r2SCAN meta-GGA gives V3NiB3 (No. 63) a total magnetic moment of 0.00 μB per formula unit.
r²SCAN+rVV10 gives ScAg3Sb2 (No. 164) a total magnetic moment of 0.00 μB per formula unit.
HSE06+D3 gives Cu2HgSnTe2Se2 (No. 5) a total magnetic moment of 0.00 μB per formula unit.
r2SCAN meta-GGA gives V3AuN (No. 221) a total magnetic moment of 0.00 μB per formula unit.
r2SCAN meta-GGA gives ScCd3 (No. 194) a total magnetic moment of 0.00 μB per formula unit.
HSE06 hybrid DFT predicts that Ti3Au4 (No. 139) has a total magnetic moment of 0.59 μB per formula unit.
r2SCAN meta-GGA gives Ti3SiC2 MAX phase a total magnetic moment of 0.00 μB per formula unit.
r²SCAN+U gives CuZrTiO5 (P212121) a total magnetic moment of 0.00 μB per formula unit.